Ta2Co2Zn (space group P4/mbm, tetragonal) by r²SCAN+SOC => orbital magnetic moment of tantalum with spins along c 0.000 μB, orbital magnetic moment of cobalt with spins along c 0.040 μB, m_orb(Ta) for M ∥ a -0.004 μB, m_orb(Co) for M ∥ a 0.044 μB
La2FePdO6 (space group C2/m, monoclinic) by r²SCAN+SOC => orbital magnetic moment of iron with spins along [−0.05 0 1] 0.009 μB, orbital magnetic moment of palladium with spins along [−0.05 0 1] 0.065 μB, orbital magnetic moment of iron with spins along [0.92 0.15 1] 0.018 μB, orbital magnetic moment of palladium with spins along [0.92 0.15 1] -0.016 μB
Y4Mg3Co (space group P4/mmm, tetragonal) by r²SCAN+SOC => orbital magnetic moment of cobalt with spins along c 0.056 μB, m_orb(Co) for M ∥ a 0.057 μB
TiMnCo (space group Imma) by r²SCAN+SOC => m_orb(Co) for M ∥ a 0.050 μB, Co orbital moment for magnetization along the b axis 0.060 μB
V2Co2Pd (space group P4/mbm, tetragonal) by r²SCAN+SOC => orbital magnetic moment of vanadium with spins along c 0.003 μB, m_orb(V) for M ∥ a 0.001 μB
FeRhIr2 (space group I4/mmm) by r²SCAN+SOC => m_orb(Fe) for M ∥ a 0.088 μB, m_orb(Ir) for M ∥ a -0.012 μB
Zr6CrSb2 (space group P-62m, hexagonal) by r²SCAN+SOC => Cr orbital moment for magnetization along the b axis -0.037 μB
Fe2RhAl3 (space group P4/mmm, tetragonal) by r²SCAN+SOC => m_orb(Rh) for M ∥ a -0.002 μB, orbital magnetic moment of rhodium with spins along c 0.004 μB
TiCoRhAl (space group F-43m, cubic) by r²SCAN+SOC => m_orb(Rh) for M ∥ a 0.003 μB
Sr2TaVO6 (space group I4/m) by r²SCAN+SOC => orbital magnetic moment of vanadium with spins along c 0.000 μB
Nb2MoCo (space group P4/mmm, tetragonal) by r²SCAN+SOC => orbital magnetic moment of cobalt with spins along c 0.063 μB, m_orb(Co) for M ∥ a 0.063 μB
ScCoPtSn (space group F-43m, cubic) by r²SCAN+SOC => m_orb(Sc) for M ∥ a -0.009 μB, m_orb(Co) for M ∥ a 0.044 μB, m_orb(Pt) for M ∥ a 0.030 μB
YMnO4 (space group I4_1/amd, tetragonal) by r²SCAN+SOC => orbital magnetic moment of manganese with spins along c -0.029 μB, m_orb(Mn) for M ∥ a -0.021 μB
BaCoTeO6 (space group C2) by r²SCAN+SOC => Co orbital magnetic moment (spin quantization axis along [4 0 −3]) 0.015 μB, Co orbital moment for magnetization along the b axis 0.035 μB
KBiCuCl6 (space group C2, monoclinic) by r²SCAN+SOC => Cu orbital moment for magnetization along the b axis 0.027 μB, orbital magnetic moment of copper with spins along [0.70 0 1] 0.027 μB
TaFeGa (space group P-62m, hexagonal) by r²SCAN+SOC => orbital magnetic moment of tantalum with spins along c -0.015 μB, Ta orbital magnetic moment (spin quantization axis along [1 −1 0]) -0.007 μB